| formula | space group | case | theory | result |
|---|---|---|---|---|
| K2CuCoF6 | P4/mmm, No. 123 | - | r2SCAN+U | energy above hull 15 meV/atom; states at Fermi level 0.10 per eV per atom; unenhanced Sommerfeld coefficient 2.4 mJ/(mol K²); density 3.96 g/cm³ |
| Cd2Fe3Si | R-3m, No. 166 | biaxially strained by +0.8% in the (0001) plane | PBEsol+DMFT | electronic heat capacity coefficient γ 174.78 mJ/(mol K²) |
| Sr2YPd4Sb3 | P-4m2, No. 115 | - | r²SCAN | energy above hull 92 meV/atom; cohesive energy 4.10 eV/atom; states at Fermi level 0.57 per eV per atom; unenhanced Sommerfeld coefficient 13.4 mJ/(mol K²); density 7.32 g/cm³; formation energy with spin-orbit coupling -0.921 eV/atom |
| Mn3ZnC | Pm-3m, No. 221 | - | r²SCAN | energy above hull 0.0 meV/atom; cohesive energy 3.87 eV/atom; states at Fermi level 0.38 per eV per atom; unenhanced Sommerfeld coefficient 4.45 mJ/(mol K²); density 6.43 g/cm³ |
| solid Pd13Pb9 | - | - | r²SCAN | volume change on forming from the elements -10.87 %; heat of formation -599.1 kJ/mol; energy above competing phases 20.9 kJ/mol; Young's modulus 61.100 GPa; bulk modulus 104.9 GPa; shear modulus 21.8 GPa |
| SnTi2CGe2 | I-4m2, No. 119 | - | PBEsol+DMFT | electronic heat capacity coefficient γ 7.464 mJ/(mol K²) |
| Au3Zn2In2 | C2/m, No. 12 | - | r²SCAN | energy above hull 72 meV/atom; cohesive energy 2.77 eV/atom; states at Fermi level 0.29 per eV per atom; unenhanced Sommerfeld coefficient 4.83 mJ/(mol K²); density 11.77 g/cm³; formation energy with spin-orbit coupling -0.204 eV/atom |
| Ni5Rh4 | I4/mmm, No. 139 | - | r²SCAN | energy above hull 29 meV/atom; cohesive energy 4.98 eV/atom; states at Fermi level 0.90 per eV per atom; unenhanced Sommerfeld coefficient 19.17 mJ/(mol K²); density 10.63 g/cm³ |
| V2Sn3Se10 | C2/m, No. 12 | - | PBEsol+DMFT | electronic heat capacity coefficient γ 66.02 mJ/(mol K²) |
| HgIn8 | I4/mmm | - | r²SCAN | cohesive energy 2.18 eV/atom; states at Fermi level 0.43 per eV per atom; unenhanced Sommerfeld coefficient 9.09 mJ/(mol K²); density 7.98 g/cm³; formation energy with spin-orbit coupling 0.001 eV/atom |
| Ca2Ir3 | Immm, No. 71 | - | r²SCAN | energy above hull 54 meV/atom; cohesive energy 5.56 eV/atom; states at Fermi level 0.43 per eV per atom; unenhanced Sommerfeld coefficient 5.10 mJ/(mol K²); density 10.62 g/cm³; formation energy with spin-orbit coupling -0.450 eV/atom |
| Nb3HfCN3 | I4mm | - | PBEsol+DMFT | electronic heat capacity coefficient γ 9.568 mJ/(mol K²) |
| YZrZn6 | P-6m2, No. 187 | - | r²SCAN | energy above hull 57 meV/atom; cohesive energy 2.65 eV/atom; states at Fermi level 0.45 per eV per atom; unenhanced Sommerfeld coefficient 8.56 mJ/(mol K²); density 6.97 g/cm³ |
| ordered NiTe0.5S0.5 | I-42d, No. 122 | - | r²SCAN | energy above hull 97 meV/atom; cohesive energy 3.89 eV/atom; states at Fermi level 0.91 per eV per atom; unenhanced Sommerfeld coefficient 4.30 mJ/(mol K²); density 6.39 g/cm³; formation energy with spin-orbit coupling -0.256 eV/atom |
| (10-10) W2Fe3P surface | P6_3/mmc, No. 194 | 4.1 Å slab | PBEsol+DMFT | electronic heat capacity coefficient γ 84.06 mJ/(mol K²) |
| CoNi5 | P4/mmm, No. 123 | - | r²SCAN | energy above hull 7 meV/atom; cohesive energy 4.67 eV/atom; states at Fermi level 1.05 per eV per atom; unenhanced Sommerfeld coefficient 14.82 mJ/(mol K²); density 9.26 g/cm³ |